monoclinic molybdenum technetium oxide Mo₂TcO₈ (C2/m, #12) | r2SCAN+U | cell volume (22 atoms) 317.7 Å³ | volume per atom 14.44 Å³
orthorhombic Ta-Nb-Mo-Co compound TaNb₂MoCo₂ (Fmm2, #42) | PBEsol | cell volume (24 atoms) 352.6 Å³
Ca4As2HBr (R-3m) | PET-OMAD-S (machine-learned potential) | cell volume (hexagonal axes) 592.0 Å³ | number of atoms in the cell 24 | volume per atom 24.67 Å³
orthorhombic Nb-Mo-Pt compound NbMoPt₄ (Pmmm, #47) | PET-OMat-S (machine-learned potential) | cell volume 94.53 Å³ | number of atoms in the cell 6